Ga₅AlN₃Sb₃ in No. 8, (0 1 0) slab, 5.6 Å thick film | r2SCAN meta-GGA | calculated bandgap energy: 0.96 eV
strontium titanate in No. 11, +3% [001] uniaxial strain | HISS | calculated bandgap energy: 6.53 eV; vs lab value: unstrained SrTiO3 (cubic perovskite): band gap = 3.3 eV (stated as direct at zone centre)
Cs6TaNbPo8 in P-43m | SCAN | calculated bandgap energy: 1.35 eV
Ge₄Si₇C in No. 156 | HISS | calculated bandgap energy: 0.23 eV